First-principles data

| Compound | Symmetry | Case | Functional | WF [eV] |
|---|---|---|---|---|
| Zr5HfN5 | C2/m | (20-1) facet, top layer HfZr2N3, then Zr3N2 | r²SCAN | 2.3 |
| ScPdGe | P-62m | (10-10) surface, ending in ScPdGe over Pd | r²SCAN | 4.1 |
| CsCl-type RuSi | - | (111) facet, top layer Ru, then Si | r²SCAN | 4.4 |
| AlZn3Ca3 | Cmcm | (001) facet, top layer CaZn, then Ca | r²SCAN | 3.1 |
| MnCoYBaO5 | Pm | (001) facet, top layer Co, then 2 O | r²SCAN | 4.4 |
| Ga2ZnMg8 | C2/m | (010) facet, top layer Ga2ZnMg8, then Ga2ZnMg8 | r²SCAN | 3.8 |
| tetragonal Fe3B | I-4 | (110) facet | r²SCAN | 4.2 |
| CuDyGe | P63mc | (10-12) facet, top layer Ge, then Cu and 2 Dy | r²SCAN | 4.0 |